First-principles data

HSE06+D3 run on AsClSe in P3m1, under biaxial strain of -1.5% in the (0001) plane finished: strain along the (0001) plane normal = 1.139 %
r²SCAN run on Ta7Cu6 in R-3m, +0.5% biaxial strain in the (0001) plane finished: strain along the (0001) plane normal = -0.371 %
r²SCAN run on N2WZr in P-6, under biaxial strain of -2% in the (0001) plane finished: strain along the (0001) plane normal = 1.147 %